DFT results

[GGA-PBE] Zr2TiPb [Fm-3m]: unit cell volume (Z = 4) = 350.7 Å³
[PET-OMat-S (machine-learned potential)] InBiO3 [R-3]: unit cell volume (hexagonal axes) = 449.0 Å³, number of formula units Z = 6
[r2SCAN0] beta-MnS [F-43m]: unit cell volume (8 atoms) = 178.1 Å³
[WC] BaFCl [P4/nmm]: unit cell volume (Z = 2) = 133.4 Å³, volume per atom = 22.23 Å³
[r²SCAN] LuScO3 [Pnma]: unit cell volume = 238.0 Å³, number of atoms in the cell = 20
[r²SCAN] Y2SnSe [Cmcm]: unit cell volume (Z = 4) = 414.4 Å³, volume per atom = 25.90 Å³
[PET-MAD-S 1.6 (machine-learned potential)] Ag4Bi [C2/m]: unit cell volume (10 atoms) = 199.4 Å³, volume per atom = 19.94 Å³
[r²SCAN] K3Ga2As2 [Immm]: unit cell volume (14 atoms) = 414.3 Å³